Calculated properties

Calculations on Li2CN2 [R-3] with DFT (r2SCAN) yield a net magnetic moment of 0.00 μB per formula unit.
With DFT (r2SCAN), we obtain for Mn2Na3O5 [P-1] a net magnetic moment of 0.00 μB per formula unit.
Calculations on AgCsSe [P63/mmc] with HSE06+D3 yield a net magnetic moment of 0.00 μB per formula unit.
Calculations on Sn3Ti12Zr [Pmmm] with DFT (r2SCAN) yield a net magnetic moment of 0.00 μB per formula unit.
Calculations on InScTe3 [Cmc21] with hybrid DFT (HSE06) yield a net magnetic moment of 0.00 μB per formula unit.
With DFT-PBEsol, we obtain for Cs2UI6 [P-3m1] (remark: another spin order may be lower) a net magnetic moment of 2.00 μB per formula unit.
Calculations on LaBi3O4Cl4 [Amm2] with hybrid DFT (HSE06) yield a net magnetic moment of 0.00 μB per formula unit.
Calculations on Al2Fe3Ge4 [Cmcm] with DFT-PBEsol yield a net magnetic moment of 0.00 μB per formula unit.
Calculations on MnPS4 [I-4] with DFT (r2SCAN) yield a net magnetic moment of 4.00 μB per formula unit.
Calculations on NbO4Ti [I-4m2] with DFT (LDA) yield a net magnetic moment of 0.56 μB per formula unit.
With DFT (r2SCAN), we obtain for TlZrN2 [P63/mmc] a net magnetic moment of 0.00 μB per formula unit.
With DFT (r2SCAN), we obtain for IrLu2Rh [P4/mmm] a net magnetic moment of 0.00 μB per formula unit.
Calculations on AuIn8As7S32 [P1] with r²SCAN+rVV10 (remark: the magnetic order is undecided) yield a net magnetic moment of 2.00 μB per formula unit.
With hybrid DFT (HSE06), we obtain for InO4V-V a net magnetic moment of 0.00 μB per formula unit.
Calculations on AlPS [Pnma] with BEEF-vdW yield a net magnetic moment of 0.00 μB per formula unit.
With DFT-PBEsol, we obtain for Ag6Mn2Pd3 [C2/m] (remark: another spin order may be lower) a net magnetic moment of 8.59 μB per formula unit.